Calculated properties

* PtInGe [P4/nmm, tetragonal]: r2SCAN meta-GGA absorption of a small sphere in water (400 to 700 nm) 21 μm²/μm³, absorption of a small sphere in water (700 to 1350 nm) 3.4 μm²/μm³
* Y2NiSi3 [Fmmm, orthorhombic]: r2SCAN meta-GGA absorption of a small sphere in water (400 to 700 nm) 13 μm²/μm³, absorption of a small sphere in water (700 to 1350 nm) 5.6 μm²/μm³
* Ir2CrGa [P4/mmm, tetragonal]: r2SCAN meta-GGA absorption of a small sphere in water (400 to 700 nm) 8.9 μm²/μm³, absorption of a small sphere in water (700 to 1350 nm) 4.0 μm²/μm³
* Y3RhIn3Ge2 [P-62m, hexagonal]: r2SCAN meta-GGA absorption of a small sphere in water (400 to 700 nm) 11 μm²/μm³, absorption of a small sphere in water (700 to 1350 nm) 3.0 μm²/μm³